First-principles data

Within PET-OMat-S (machine-learned potential), ordered Mg0.25Hg0.75Se0.25Te0.75 (space group R3m) is found to have a lowest optical phonon at the zone centre (negative if imaginary) of 17.98 cm⁻¹. Lu3AlC2F4 (space group Cm) (on the lattice of Lu3ScC2F4) was studied in r2SCAN, where its lowest optical phonon at the zone centre (negative if imaginary) equals -206.5 cm⁻¹, its mean electronic relative permittivity equals 4.835 and its long-wavelength refractive index (mean over directions) equals 2.199.